DFT results

melt-quenched amorphous GeO (atomic ratio Ge:O = 33.3:66.7), sulfur incorporated on the oxygen site, mean of the individual site values by HSE06 (remark: this method failed its lab check; a learned potential made the glass; often metastable) => acceptor level (-/0) above Ev 5.90 eV, acceptor level (-/0) below Ec -0.67 eV
FeVO4·H2O (P-1), (010) surface, ending in H (out of OH) over O, H, O (out of OH) and Fe, from the bulk band edges by HSE06 => VBM depth below vacuum 7.77 eV
Cs2Al2O(PO4)2 (P-1, #2), calculated at 300 K by r2SCAN => frequency at which the normalised accumulated lattice thermal conductivity reaches 90% 520 cm-1
Pt12GaSn3 (P4/mmm, #123) by r2SCAN => color coordinate L* 83, CIELAB red-green coordinate a* -1, CIELAB b* 2, C*ab 2
PbBi2S4 (Pnma) by RPBE (remark: it relaxed far from the starting structure) => C33 55.7 GPa, C44 18.9 GPa, C66 2.7 GPa
SrIr2Sn2 (I4/mmm), 119Sn Mössbauer spectrum by r2SCAN => Sn Mössbauer shift δ (w.r.t. CaSnO3 or SnO2) 1.59 mm/s, nuclear quadrupole splitting of Sn 0.23 mm/s, Vzz at the Sn nucleus -2.72 ×10²¹ V/m², EFG asymmetry parameter η at the Sn site 0.00
Mg2ZrIn3 (Cmmm, #65) by r2SCAN => Im ε_inter at ħω = 0.5 eV 33, Im ε_inter at ħω = 0.75 eV 25, Im ε_inter at ħω = 1 eV 24, Im ε_inter at ħω = 1.25 eV 36, Im ε_inter at ħω = 1.5 eV 40, Im ε_inter at ħω = 2 eV 32
WNbPt2 (Cmmm, #65) by r2SCAN => V/N 15.7 Å³/atom
MgCd5S4Te2 (Cm, #8), neutral cadmium-site vacancy (site 3 of 5), calculated in a cell of 36 atoms by PBEsol+D3(BJ) (remark: doubtful) => total magnetization of the cell 0.411 Bohr magnetons, maximum atom-resolved spin moment 0.139 Bohr magnetons
BiInTe3 (P2_1/m, #11), holes by r²SCAN + SOC (remark: The undoped crystal's own electrons and holes change the coefficient by 10 μV/K or more up to 10¹⁹ per cm³ at 300 K, up to 10²⁰ at 600 K and up to 10²⁰ at 900 K, and the second set's often at heavier doping and lower temperature too. Those values, of which some even have their sign reversed, hang on the gap, and on giving electrons and holes the same relaxation time. r2SCAN usually makes a gap too narrow. HSE06 gives these bands a gap of 0.24 eV) => Seebeck coefficient (1e+18 cm⁻³ doping, 600 K) -67 uV/K, Seebeck coefficient (1e+19 cm⁻³ doping, 600 K) -18 uV/K, Seebeck coefficient (1e+20 cm⁻³ doping, 600 K) 184 uV/K, Seebeck coefficient (1e+21 cm⁻³ doping, 600 K) 88 uV/K
Cmcm FeAl6(001) on C2/m AlNbO4(001) by r²SCAN+rVV10 (remark: this method failed a lab check: work of separation) => work of separation 1.05 J/m²
La4GeSbTe2 (P2/m, #10) by r²SCAN+rVV10 => volume-specific absorption cross-section σ_abs/V of a small sphere in H₂O (400–700 nm) 12 μm²/μm³, volume-specific absorption cross-section σ_abs/V of a small sphere in H₂O (700–1350 nm) 5.2 μm²/μm³